DFT results

| formula | space group | theory | remark | result |
|---|---|---|---|---|
| Ta2VN3 | P-6 | GGA-PBEsol | - | unit cell volume 63.12 Å³; number of atoms in the cell 6 |
| MgCuO2 | I4mm | r2SCAN+D3(BJ) | doubtful | unit cell volume 102.6 Å³; number of formula units Z 2; volume per atom 12.82 Å³ |
| CdO | Fm-3m | GGA-PBE | - | unit cell volume 108.0 Å³; number of atoms in the cell 8 |
| InGaSb2 | P3m1 | r²SCAN | - | unit cell volume (4 atoms) 128.3 Å³; volume per atom 32.07 Å³ |